At the r²SCAN level, BPt$_4$ [R$\bar{3}$m] shows a shear modulus of 53.5 GPa, a Young's modulus of 150 GPa, a Poisson ratio of 0.40, a density of 18.6 g/cm³, a hydrostatic bulk modulus of 243 GPa and a universal anisotropy index of 2.3.

At the r²SCAN level, Au$_6$PdSn [P$\bar{6}$m2] shows a reflectance (450 nm) of 57 %, a reflectance (550 nm) of 68 %, a reflectance (633 nm) of 70 % and a reflectance (650 nm) of 70 %.

According to r²SCAN, GaSb$_3$Sc$_5$ [Pnma] has a states at the Fermi level of 0.74 per eV per atom.

According to r²SCAN, CuSi$_2$Zr [P4/nmm] has a unscreened plasma energy of free electrons of 4.28 eV, a least unscreened plasma energy over polarisations of 3.39 eV, a lowest plasmon of 18.11 eV, a sunlight absorbed by an opaque piece of 45 %, a daylight through a 10 nm film of 22 % and a width of hyperbolic range of 0.00 eV.

At the r²SCAN level, sodium bifluoride [Pnnm] shows a bulk modulus of 37 GPa.

At the GGA-PBEsol level, MgCd3Te4 [P-43m] shows an energy of formation of -0.49 eV per atom.

At the r²SCAN+rVV10 with HSE06 band edges level, the titanium disulfide (0001)/TiPtSn(110) heterojunction shows a valence offset (film less substrate) of 0.21 eV and a conduction offset (film less substrate) of -0.38 eV.

According to r²SCAN+rVV10, chromium aluminum carbide (0001)/gallium antimonide (110) (remark: this method failed a lab check: work of separation) has a work of separation of 2.80 J/m².